{"compound": "GaZn4Au2", "space_group": "C2/m", "method": "r²SCAN", "E_hull [meV per atom]": 55, "E_coh [eV/atom]": 2.36, "total DOS at the Fermi energy [per eV per atom]": 0.24, "bare Sommerfeld coefficient [mJ/(mol K²)]": 4.06, "density ρ [g/cm^3]": 10.43, "formation enthalpy with spin-orbit coupling [eV/atom]": -0.151}
{"compound": "Cu2PdSe3", "space_group": "C2/m", "method": "r²SCAN", "E_hull [meV per atom]": 72, "E_coh [eV/atom]": 3.44, "total DOS at the Fermi energy [per eV per atom]": 0.69, "bare Sommerfeld coefficient [mJ/(mol K²)]": 9.78, "density ρ [g/cm^3]": 6.75}
{"compound": "LaRuGe", "space_group": "P4/nmm", "method": "PBEsol+DMFT", "Sommerfeld coefficient γ [mJ/(mol K²)]": 5.697}
{"compound": "InPt2Sr", "space_group": "R-3m", "method": "r²SCAN", "E_hull [meV per atom]": 78, "E_coh [eV/atom]": 4.67, "total DOS at the Fermi energy [per eV per atom]": 0.35, "bare Sommerfeld coefficient [mJ/(mol K²)]": 3.32, "density ρ [g/cm^3]": 10.22, "formation enthalpy with spin-orbit coupling [eV/atom]": -0.742}
{"compound": "NiPd2Sc3", "space_group": "P4/mmm", "method": "PBEsol+DMFT", "Sommerfeld coefficient γ [mJ/(mol K²)]": 8.892}
{"compound": "Ru7Cr3", "space_group": "C2/m", "method": "PBEsol+DMFT", "Sommerfeld coefficient γ [mJ/(mol K²)]": 40.82}
{"compound": "IrNi5", "space_group": "Cm", "method": "r²SCAN", "E_hull [meV per atom]": 57, "E_coh [eV/atom]": 5.01, "total DOS at the Fermi energy [per eV per atom]": 1.36, "bare Sommerfeld coefficient [mJ/(mol K²)]": 19.20, "density ρ [g/cm^3]": 11.88, "formation enthalpy with spin-orbit coupling [eV/atom]": 0.044}
{"compound": "Co3Ag2Cu2", "space_group": "Cm", "system": "at 10 GPa", "method": "PBEsol+DMFT", "Sommerfeld coefficient γ [mJ/(mol K²)]": 93.03}
{"compound": "BaAg6In6", "space_group": "Immm", "method": "r²SCAN", "E_hull [meV per atom]": 18, "E_coh [eV/atom]": 2.80, "total DOS at the Fermi energy [per eV per atom]": 0.31, "bare Sommerfeld coefficient [mJ/(mol K²)]": 9.4, "density ρ [g/cm^3]": 8.55}
{"compound": "Pa5Sr5O18", "space_group": "P-1", "method": "r²SCAN", "E_hull [meV per atom]": 9, "E_coh [eV/atom]": 6.93, "total DOS at the Fermi energy [per eV per atom]": 0.30, "bare Sommerfeld coefficient [mJ/(mol K²)]": 19.9, "density ρ [g/cm^3]": 7.09, "formation enthalpy with spin-orbit coupling [eV/atom]": -3.667}
{"compound": "CrVMoWC2", "space_group": "P4mm", "system": "in the unit cell of NbMoVCrC2", "method": "PBEsol+DMFT", "Sommerfeld coefficient γ [mJ/(mol K²)]": 8.100}
{"compound": "Ta2MoN3", "space_group": "R32", "method": "PBEsol+DMFT", "Sommerfeld coefficient γ [mJ/(mol K²)]": 6.330}
{"compound": "Sn2Nb2S7Se", "space_group": "P3m1", "method": "PBEsol+DMFT", "Sommerfeld coefficient γ [mJ/(mol K²)]": 14.53}
{"compound": "PtRh3La2Si4", "space_group": "P-4m2", "method": "r²SCAN", "E_hull [meV per atom]": 64, "E_coh [eV/atom]": 5.94, "total DOS at the Fermi energy [per eV per atom]": 0.54, "bare Sommerfeld coefficient [mJ/(mol K²)]": 12.7, "density ρ [g/cm^3]": 8.40, "formation enthalpy with spin-orbit coupling [eV/atom]": -1.081}
{"compound": "Pd2Co3", "space_group": "P4/mmm", "system": "in the unit cell of Co3Ni2", "method": "PBEsol+DMFT", "Sommerfeld coefficient γ [mJ/(mol K²)]": 72.35}
{"compound": "SnMg2Te3", "space_group": "Immm", "method": "PBEsol", "minimum optical phonon frequency ω_min at the Γ point (imaginary modes negative) [cm⁻¹]": 53.55, "average linear thermal expansion coefficient at 300 K [ppm/K]": 21.89, "overall Grueneisen parameter (T = 300 K)": 2.201, "Cp (300 K) [J/(mol K)]": 151.98, "S_298.15 [J/(mol K)]": 269.16}
{"compound": "AuAg2", "space_group": "Cm", "method": "r²SCAN", "E_hull [meV per atom]": 20, "E_coh [eV/atom]": 3.10, "total DOS at the Fermi energy [per eV per atom]": 0.26, "bare Sommerfeld coefficient [mJ/(mol K²)]": 1.83, "density ρ [g/cm^3]": 13.13, "formation enthalpy with spin-orbit coupling [eV/atom]": -0.044}
{"compound": "GaGd2Ge", "space_group": "Amm2", "method": "r²SCAN", "E_hull [meV per atom]": 0.0, "E_coh [eV/atom]": 4.57, "total DOS at the Fermi energy [per eV per atom]": 0.36, "bare Sommerfeld coefficient [mJ/(mol K²)]": 3.36, "density ρ [g/cm^3]": 7.96}
{"compound": "CrNbSi", "space_group": "Pnma", "method": "r²SCAN", "E_hull [meV per atom]": 0.0, "E_coh [eV/atom]": 5.35, "total DOS at the Fermi energy [per eV per atom]": 0.25, "bare Sommerfeld coefficient [mJ/(mol K²)]": 1.77, "density ρ [g/cm^3]": 6.52, "measured": "CrNbSi (Fe2P type, P-62m): density 6.6 g/cm³ (direct density measurement)"}
{"compound": "Ag4Pd4Ge", "space_group": "I4/mmm", "method": "PBEsol+DMFT", "Sommerfeld coefficient γ [mJ/(mol K²)]": 8.172}
{"compound": "Ag2C2O5", "space_group": "P1", "method": "r²SCAN", "vibrational entropy at 50 K [J/(mol K)]": 40.5, "vibrational entropy at 100 K [J/(mol K)]": 93.6, "vibrational entropy at 200 K [J/(mol K)]": 169.2, "vibrational entropy at 298 K [J/(mol K)]": 224.1, "vibrational entropy at 600 K [J/(mol K)]": 342.0, "vibrational entropy at 1000 K [J/(mol K)]": 442.8}
{"compound": "Rb2PO3", "space_group": "C2/m", "system": "temperature: 300", "method": "self-consistent phonons (a learned potential corrected by r²SCAN+rVV10, on DFT's structure as the potential relaxed it when warm)", "S_vib (300 K, SCPH, r2SCAN-corrected MLIP) [J/(mol K)]": 165.0, "temperature above which the structure is dynamically stable by SCPH with a machine-learning potential corrected to r2SCAN [K]": 0.0, "SCPH anharmonicity σ at T = 300 K excluding zero-point fluctuations (interatomic potential corrected to the r2SCAN level)": 0.22}
{"compound": "Ti4AuN2S", "space_group": "P-6m2", "method": "r²SCAN", "E_hull [meV per atom]": 53, "E_coh [eV/atom]": 5.82, "total DOS at the Fermi energy [per eV per atom]": 0.71, "bare Sommerfeld coefficient [mJ/(mol K²)]": 13.36, "density ρ [g/cm^3]": 7.31, "formation enthalpy with spin-orbit coupling [eV/atom]": -1.488}
{"compound": "GaNa2As2", "space_group": "C2/m", "method": "r²SCAN", "E_hull [meV per atom]": 77, "E_coh [eV/atom]": 2.62, "total DOS at the Fermi energy [per eV per atom]": 0.16, "bare Sommerfeld coefficient [mJ/(mol K²)]": 1.90, "density ρ [g/cm^3]": 3.79}
{"compound": "Ca4RuO6", "space_group": "R-3c", "method": "r²SCAN", "constant-volume heat capacity at 50 K [J/(mol K)]": 24, "constant-volume heat capacity at 100 K [J/(mol K)]": 90, "constant-volume heat capacity at 200 K [J/(mol K)]": 182, "constant-volume heat capacity at 298 K [J/(mol K)]": 222, "constant-volume heat capacity at 600 K [J/(mol K)]": 260, "constant-volume heat capacity at 1000 K [J/(mol K)]": 268}
{"compound": "Pt2IrSb6", "space_group": "P-31m", "method": "r²SCAN", "E_hull [meV per atom]": 108, "E_coh [eV/atom]": 4.14, "total DOS at the Fermi energy [per eV per atom]": 0.32, "bare Sommerfeld coefficient [mJ/(mol K²)]": 6.93, "density ρ [g/cm^3]": 10.28, "formation enthalpy with spin-orbit coupling [eV/atom]": -0.382}
{"compound": "AgNi3Co2", "space_group": "P4/mmm", "system": "(001)-plane biaxial strain: -0.75%", "method": "PBEsol+DMFT", "Sommerfeld coefficient γ [mJ/(mol K²)]": 151.14}
{"compound": "Sn3RuY3Ge2", "space_group": "P-62m", "method": "PBEsol+DMFT", "Sommerfeld coefficient γ [mJ/(mol K²)]": 11.484}
{"compound": "PtPd2Ni6Ca3", "space_group": "R-3m", "method": "r²SCAN", "E_hull [meV per atom]": 55, "E_coh [eV/atom]": 4.34, "total DOS at the Fermi energy [per eV per atom]": 0.57, "bare Sommerfeld coefficient [mJ/(mol K²)]": 16.1, "density ρ [g/cm^3]": 7.85, "formation enthalpy with spin-orbit coupling [eV/atom]": -0.331}
{"compound": "La2O2Te", "space_group": "I4/mmm", "method": "r²SCAN", "constant-volume heat capacity at 50 K [J/(mol K)]": 37.5, "constant-volume heat capacity at 100 K [J/(mol K)]": 68.5, "constant-volume heat capacity at 200 K [J/(mol K)]": 99.0, "constant-volume heat capacity at 298 K [J/(mol K)]": 111.0, "constant-volume heat capacity at 600 K [J/(mol K)]": 121.0, "constant-volume heat capacity at 1000 K [J/(mol K)]": 123.5}
{"compound": "Hf5Sc3P8", "space_group": "R-3m", "method": "r²SCAN", "E_hull [meV per atom]": 20, "E_coh [eV/atom]": 5.96, "total DOS at the Fermi energy [per eV per atom]": 0.36, "bare Sommerfeld coefficient [mJ/(mol K²)]": 13.4, "density ρ [g/cm^3]": 7.31, "formation enthalpy with spin-orbit coupling [eV/atom]": -1.524}
{"compound": "LaTi3", "space_group": "Cmmm", "system": "on the lattice of LaSc3", "method": "PBEsol+DMFT", "Sommerfeld coefficient γ [mJ/(mol K²)]": 36.772}